We ran r²SCAN+rVV10 on amorphous Zn34In30Zr25Ga11 oxide (remark: a learned potential made the glass) and found that its mean Z*_Ga is 2.98 e, its mean Z*_In is 3.30 e, its mean Z*_O is -2.26 e, its mean Z*_Zn is 2.14 e and its mean Z*_Zr is 4.98 e. When NbRuPt (Cmcm) is calculated with DFT-r2SCAN, the electric field gradient (EFG) V<sub>zz</sub> at niobium nuclei is -2.68 ×10²¹ V/m², the EFG asymmetry parameter η at the Nb site is 0.15, the magnitude of the Nb quadrupole coupling constant is 20.7 MHz and the highest NQR transition frequency for Nb is 3.45 MHz. When a-Si<sub>0.64</sub>Ca<sub>0.23</sub>Zr<sub>0.13</sub>O<sub>x</sub>N<sub>y</sub> (N/(N+O) = 0.44) is calculated with DFT-r2SCAN (remark: a learned potential made the glass), the static relative permittivity ε<sub>r</sub> is 10.805. We ran rVV10 on HfZrPt<sub>2</sub>Se<sub>4</sub>Te<sub>4</sub> (C2/m) and found that its enthalpy of formation is -0.56 eV/atom. We ran HSE12s+SOC on Ta<sub>4</sub>Nb<sub>2</sub>C<sub>3</sub> (P3m1) and found that its density of states N(E) averaged over approximately E<sub>F</sub> ± 0.2 eV is 0.166 states/eV per atom. When Th<sub>4</sub>CoPd<sub>14</sub>In (C2/m) is calculated with DFT-r2SCAN, the highest magnetic moment on any atom is 1.88 μB, the saturation magnetization is 0.00 T, the abs(P(E<sub>F</sub>)) is 0.00 % and the energy by which FM order is favored over the best competing order is -15 meV per magnetic atom. We ran TASK on GaAlPAs (Pmm2) (biaxial ε<sub>∥</sub> = +2.25%, (100) plane) and found that its calculated bandgap energy is 1.78 eV. When holes in BaZn3ScGaO7 (P63mc) is calculated with HSE06+SOC, the S at carrier concentration 1e+18 cm⁻³ and T = 300 K is 746 uV/K, the S at carrier concentration 1e+19 cm⁻³ and T = 300 K is 548 uV/K, the S at carrier concentration 1e+20 cm⁻³ and T = 300 K is 350 uV/K and the S at carrier concentration 1e+21 cm⁻³ and T = 300 K is 155 uV/K. When MgCd<sub>2</sub>CuO<sub>4</sub> (Cmmm) is calculated with DFT-HSE06 (remark: doubtful), the reciprocal of the direction-averaged inverse hole effective mass is 0.737 m0. When MgZn<sub>3</sub>S<sub>2</sub>Se<sub>2</sub> (R3m) is calculated with DFT (LDA) (remark: doubtful: it includes the strain energy of another functional's geometry), the enthalpy of formation is -0.71 eV/atom. When Rb<sub>3</sub>LaO<sub>3</sub> (Imma) is calculated with r²SCAN shifted to the HSE06 gap, the refractive index along the a axis at 589 nm is 1.84, the n (E ∥ b, λ = 589 nm) is 1.81 and the refractive index for 589 nm light polarised parallel to the c-axis is 1.84. When C<sub>14</sub>H<sub>28</sub>CuN<sub>2</sub>O<sub>12</sub>S<sub>2</sub> (P-1) is calculated with r²SCAN+rVV10, the energy above the convex hull is 133 meV per atom, the atomisation energy per atom is 4.43 eV/atom and the density ρ is 1.69 g/cm³. We ran DFT-r2SCAN on Ru<sub>4</sub>AlGe<sub>3</sub> (P4/mmm) and found that its bulk modulus B<sub>0</sub> is 231 GPa. When BaNiCuSi (P6<sub>3</sub>mc) is calculated with DFT-r2SCAN, the worst-axis ρ<sub>0λ</sub> is 93.3 ×10⁻¹⁶ Ω m². We ran SevenNet-0 (machine-learned potential) on Ir4CoAl5 (P4/mmm) (+2.4% biaxial strain in the (001) plane, other dimensions held) and found that its elastic strain energy is 18.12 meV per atom and its mean biaxial stress (tension positive) is 8.619 GPa. When InGeIrO6 (P-31c) is calculated with r²SCAN+SOC, the m<sub>L</sub>(Ir) with spins along the c direction is 0.149 μB and the Ir orbital moment for magnetization along [1 −1 0] is 0.252 μB. We ran r²SCAN+rVV10 on CsAgZnCl<sub>5</sub> (C2/c) and found that its energy above the convex hull is 59 meV per atom, its atomisation energy per atom is 2.88 eV/atom and its density ρ is 3.49 g/cm³. We ran DFT-PBEsol on a neutral Mn-site vacancy (V<sub>Mn</sub>) (site 1 of 5) in TiMn<sub>3</sub> (P3m1) (supercell of 36 atoms) and found that its density of states N(E) averaged over approximately E<sub>F</sub> ± 0.4 eV is 1.250 states/eV per atom, its spin polarization ratio near the Fermi energy is 0.47 %, its net μ<sub>spin</sub> per cell is 5.847 μB and its largest atomic spin magnetic moment is 2.787 μB. When RbScO2 (P4/nmm) (at 3 GPa) is calculated with HSE06+BSE, the binding energy E<sub>bind</sub> of the lowest momentum-direct exciton is 1.032 eV, the lowest optically allowed excitonic transition energy is 4.311 eV and the BSE refractive index at 589 nm is 1.905. When P-site Mo (Mo<sub>P</sub>) in Ag<sub>3</sub>PSe<sub>4</sub> (P-43n) (site fraction 1/4) is calculated with DFT-PBEsol, the ΔE<sub>sub</sub> is 0.19 eV. We ran DFT-r2SCAN on TiTa<sub>5</sub>Ru<sub>6</sub> (Immm) and found that its shortest Ti–Ru distance is 2.62 Å and its shortest Ta–Ru distance is 2.67 Å. We ran DFT-r2SCAN on SmRhSn (P-62m) and found that its ω<sub>p</sub> is 3.22 eV, its rms band velocity at the Fermi level is 3.18 ×10⁵ m/s, its interconnect figure of merit ρλ is 17.9 ×10⁻¹⁶ Ω m², its lowest free-carrier plasma energy is 2.73 eV, its largest principal plasma frequency is 4.03 eV and its ρλ along the most favorable axis is 11.6 ×10⁻¹⁶ Ω m². When BaSr<sub>3</sub>Mn<sub>4</sub>O<sub>12</sub> (P-6m2) is calculated with r²SCAN+U, the stiffness matrix element C<sub>11</sub> is 250 GPa, the stiffness matrix element C<sub>12</sub> is 83.1 GPa, the stiffness matrix element C<sub>13</sub> is 63.2 GPa, the stiffness matrix element C<sub>33</sub> is 309 GPa and the stiffness matrix element C<sub>44</sub> is 61.7 GPa. When Re<sub>4</sub>Si<sub>7</sub> (Cm) is calculated with PBE+D3, the cell parameter a is 23.025 Å, the b lattice parameter is 3.125 Å, the length of lattice vector c is 8.278 Å and the β is 92.60 deg.